PuSbCl6 (R-3) was studied in r2SCAN+rVV10, where its volume equals 28.2 A^3/atom.
BaO₆SrWY (P2) was studied in r2SCAN+U, where its onset of opposite-spin states below the top of the valence band equals 2.32 eV and its width of the fully spin-polarized energy window above the CBM equals 0.43 eV.
α-Bi₂O₅Se was studied in r2SCAN, averaged at 300 K, over all directions, where its average hole effective mass equals 2.80 m0.
Within r2SCAN meta-GGA, mercury at the aluminum position in Al₂InN₆Sc₃ (Pmmm) (1 in 8) (remark: doubtful: the moment doesn't fit the electron count, so bands are partly filled on this k-mesh) is found to have a cell spin magnetic moment of 0.557 Bohr magnetons and a largest local magnetic moment (spin contribution) of 0.098 Bohr magnetons.
CdCu₂GeS₃Se (Cm) was studied in r2SCAN meta-GGA (remark: signs depend on the cell's orientation), where its piezoelectric modulus e11 equals 0.02 C/m², its piezoelectric modulus e12 equals -0.01 C/m², its piezoelectric modulus e13 equals -0.02 C/m², its piezoelectric modulus e15 equals 0.25 C/m², its piezoelectric modulus e24 equals -0.20 C/m² and its piezoelectric modulus e26 equals -0.02 C/m².
Within r2SCAN meta-GGA, the Ru₂VY (311) surface (Fm3̄m) is found to have an electron work function of 2.99 eV.
Within r2SCAN+U+rVV10, Rb3NaCo2Br8 (P-3m1) is found to have a volume of 33.7 A^3/atom.
PdSi₂Y₂ (P4/mbm) was studied in HSE06 hybrid DFT, where its calculated band gap equals 0.00 eV.
Within QSGW with the vertex, CsLiO (P4/nmm) is found to have a fundamental gap from vertex-corrected quasiparticle self-consistent GW of 4.81 eV and a minimum vertical gap E_g,dir at the vertex-corrected QSGW level of 4.93 eV.
CaRhIn4 (Pmma) was studied in r2SCAN meta-GGA, where its λ equals 0.21, its percentage of the electron-phonon coupling constant λ from the three lowest branches equals 19 %, its SC transition temperature (Tc) equals 0.00 K, its superconducting critical temperature T_c (anisotropic calculation) equals 0.00 K, its phonon-enhanced Sommerfeld coefficient equals 3.3 mJ/(K² mol of formula units) and its spin-summed density of states at the Fermi energy equals 0.20 per eV per atom.
Within r2SCAN meta-GGA, Ga₂La₆Ru (P6̄2m) is found to have a maximum ρλ over the transport axes of 26.1 ×10⁻¹⁶ Ω m².
Within r2SCAN meta-GGA, Cu6GaSi (P-6m2) (remark: metallic, and in good metals electrons carry most of the heat) is found to have a Pugh ratio (K/G) of 2.77, a longitudinal sound velocity v_L of 5.27 km/s, a transverse acoustic velocity of 2.60 km/s, an average speed of sound of 2.92 km/s, a T_Debye of 381 K and a κ_min of 1.1 W m-1 K-1.
Within r2SCAN meta-GGA, Ce₃CuS₇Si (P6₃) (at 300 K) is found to have a median free path ℓ of the phonons that carry heat of 66 nm, a median velocity of the phonons responsible for heat conduction of 2.5 km/s and a median lifetime of heat-carrying phonons of 17 ps.
kesterite Cu₂S₄SnZn (on the r2SCAN structure) was studied in TASK, where its calculated band gap equals 0.88 eV.
ordered Mg₃In₀.₅Ga₀.₅ (C2/m) was studied in r2SCAN meta-GGA, where its enthalpy of formation equals -0.07 eV/atom.
amorphous Ge–Te–Se (6 at.% Ge, 59 at.% Te and 35 at.% Se) was studied in r2SCAN+rVV10 (remark: a learned potential made the glass), where its density equals 5.24 g/cm^3.